{"formula": "KTlCl4", "sg": "I41/a", "case": "electrons", "xc": "r²SCAN + SOC", "highest power factor normalised by the relaxation time at 300 K [×10¹⁰ W/(m K² s)]": 3.6, "highest power factor normalised by the relaxation time at 600 K [×10¹⁰ W/(m K² s)]": 8.6, "highest power factor normalised by the relaxation time at 900 K [×10¹⁰ W/(m K² s)]": 13}